According to DFT (r2SCAN), Y3IrIn (Fmmm) has a theoretical density of 7.41 g/cc. According to r²SCAN+rVV10, amorphous HfAlSiScON (18.9 at.% Hf, 9.2 at.% Al, 5.8 at.% Si, 4.6 at.% Sc, 44.3 at.% O and 17.2 at.% N) (remark: a learned potential made the glass) has a density (d) of 6.832 g/cc, an elastic modulus (E) of 162.082 GPa, an avg. CN of cations of 5.326, a mean bond length ⟨d⟩ of 2.021 angstrom and a ΔE_form of -2.922 eV atom⁻¹.